At the r2SCAN+rVV10 shifted to the HSE06 gap level, tetragonal Cs₂PdAt₂Cl₄ (I4/mmm, #139) shows a n∞ of 2.64, a clamped-ion dielectric permittivity ε(∞) of 6.95, a birefringence Δn at long wavelengths of 1.283, a birefringence value (Δn) at λ = 589 nm of 1.294 and a direct-transition absorption onset at α = 1 × 10⁴ cm⁻¹ of 1.67 eV.
At the r²SCAN level, a (110) slab of cubic Laves phase GdMg₂ (Mg-terminated, with GdMg beneath and, on the other side, GdMg-terminated, with Mg beneath) shows an averaged surface energy E_surf of 0.99 J m⁻² and an average of the principal surface stresses (mean of both faces, tension positive) of 0.3 N/m.
According to HSE, hexagonal InSn (P6̄m2, #187) (3/3 SL) has a near-Fermi-level density of states (DOS, window half-width ≈ 0.4 eV) of 0.482 states/eV per atom.
According to r²SCAN, hexagonal SrInSi (P6₃/mmc, #194) has a DOS at the Fermi level of 0.31 per eV per atom.